{"compound": "tetragonal zinc germanium arsenide (100)/cubic aluminum arsenide (100) heterojunction, fit 2", "method": "HSE06", "remark": "not checked against measurements", "ΔEv (film relative to the substrate) [eV]": 0.62, "ΔEc (film relative to the substrate) [eV]": -0.32}
{"compound": "P-3m1 ThCu2P2(10-11) on P42/mnm SnO2(100)", "method": "r2SCAN+rVV10 with HSE06 band edges", "ΔEv (film relative to the substrate) [eV]": 3.31, "ΔEc (film relative to the substrate) [eV]": 0.802}
{"compound": "tetragonal CdZnTe2(100) [zincblende (110)]/perovskite yttrium scandate (100) heterojunction", "method": "r2SCAN+rVV10 with HSE06 band edges", "ΔEv (film relative to the substrate) [eV]": 2.48, "ΔEc (film relative to the substrate) [eV]": -2.30}
{"compound": "cubic indium antimonide (110)/chalcopyrite zinc tin antimonide (110) heterojunction", "method": "HSE06", "remark": "not checked against measurements", "ΔEv (film relative to the substrate) [eV]": -0.07, "ΔEc (film relative to the substrate) [eV]": -0.34}
{"compound": "cubic beryllium sulfide (111)B/hexagonal molybdenum diselenide (0001) heterojunction", "method": "r2SCAN+rVV10 with HSE06 band edges", "ΔEv (film relative to the substrate) [eV]": -0.143, "ΔEc (film relative to the substrate) [eV]": 2.53}
{"compound": "Pnnm FeP2(010) on P21/m V2O5(001)", "method": "r2SCAN+rVV10 with HSE06 band edges", "ΔEv (film relative to the substrate) [eV]": 1.18, "ΔEc (film relative to the substrate) [eV]": -0.0351}
{"compound": "tetragonal zirconia(001)/tetragonal Ba2HfS4(001) heterojunction", "method": "r2SCAN+rVV10 with HSE06 band edges", "ΔEv (film relative to the substrate) [eV]": -2.29, "ΔEc (film relative to the substrate) [eV]": 1.78}
{"compound": "orthorhombic ruthenium diphosphide (010)/hexagonal molybdenum diselenide (0001) heterojunction", "method": "r2SCAN+rVV10 with HSE06 band edges", "ΔEv (film relative to the substrate) [eV]": -0.649, "ΔEc (film relative to the substrate) [eV]": -1.00}
{"compound": "monoclinic bismuth diselenide (100)/orthorhombic calcium metaborate (001) heterojunction", "method": "r2SCAN+rVV10 with HSE06 band edges", "ΔEv (film relative to the substrate) [eV]": 2.53, "ΔEc (film relative to the substrate) [eV]": -3.75}
{"compound": "cubic magnesium selenide (100)/cubic gallium phosphide (100) heterojunction", "method": "r2SCAN+rVV10 with HSE06 band edges", "ΔEv (film relative to the substrate) [eV]": -1.08, "ΔEc (film relative to the substrate) [eV]": -0.75}
{"compound": "cubic barium magnesium tungstate (110)/orthorhombic magnesium heptaboride (010) heterojunction", "method": "r2SCAN+rVV10 with HSE06 band edges", "ΔEv (film relative to the substrate) [eV]": -3.09, "ΔEc (film relative to the substrate) [eV]": -0.95}
{"compound": "cubic lithium chloride (100)/cubic potassium hexachloroplatinate (111) heterojunction", "method": "r2SCAN+rVV10 with HSE06 band edges", "ΔEv (film relative to the substrate) [eV]": 0.0190, "ΔEc (film relative to the substrate) [eV]": 4.99}